{"formula": "ordered RbZnAs0.5P0.5", "sg": "P-6m2", "xc": "r2SCAN+rVV10", "mean Bader basin volume V_Bader of Rb [Å³]": 28.0, "mean Bader basin volume V_Bader of Zn [Å³]": 19.0, "mean Bader basin volume V_Bader of As [Å³]": 33.8, "mean Bader basin volume V_Bader of P [Å³]": 32.6}
{"formula": "Fr2SnAt2Cl2", "sg": "I4/mmm", "xc": "r2SCAN+rVV10", "mean Bader basin volume V_Bader of Fr [Å³]": 44.2, "mean Bader basin volume V_Bader of Sn [Å³]": 23.1, "mean Bader basin volume V_Bader of At [Å³]": 63.0, "mean Bader basin volume V_Bader of Cl [Å³]": 32.1}
{"formula": "CsNa2Au3Sb2", "sg": "R-3m", "xc": "r2SCAN+rVV10", "mean Bader basin volume V_Bader of Cs [Å³]": 35.7, "mean Bader basin volume V_Bader of Na [Å³]": 10.9, "mean Bader basin volume V_Bader of Au [Å³]": 28.3, "mean Bader basin volume V_Bader of Sb [Å³]": 39.9}
{"formula": "Y2Pt3GaSn4", "sg": "P-4m2", "xc": "r2SCAN", "mean Bader basin volume V_Bader of Y [Å³]": 17.2, "mean Bader basin volume V_Bader of Pt [Å³]": 26.8, "mean Bader basin volume V_Bader of Ga [Å³]": 17.6, "mean Bader basin volume V_Bader of Sn [Å³]": 21.1}
{"formula": "Ba4PdP2", "sg": "I-42d", "xc": "r2SCAN+rVV10", "mean Bader basin volume V_Bader of Ba [Å³]": 28.3, "mean Bader basin volume V_Bader of Pd [Å³]": 37.6, "mean Bader basin volume V_Bader of P [Å³]": 39.0}
{"formula": "Sr5In2As", "sg": "I4/mcm", "xc": "r2SCAN", "mean Bader basin volume V_Bader of Sr [Å³]": 25.0, "mean Bader basin volume V_Bader of In [Å³]": 50.7, "mean Bader basin volume V_Bader of As [Å³]": 55.7}
{"formula": "Cm2S3", "sg": "Pnma", "xc": "r2SCAN", "mean Bader volume per curium atom [Å³]": 19.1, "mean Bader basin volume V_Bader of S [Å³]": 25.5}
{"formula": "CaNiAl2", "sg": "Cmcm", "xc": "r2SCAN", "mean Bader basin volume V_Bader of Ca [Å³]": 14.3, "mean Bader basin volume V_Bader of Ni [Å³]": 28.5, "mean Bader basin volume V_Bader of Al [Å³]": 15.9}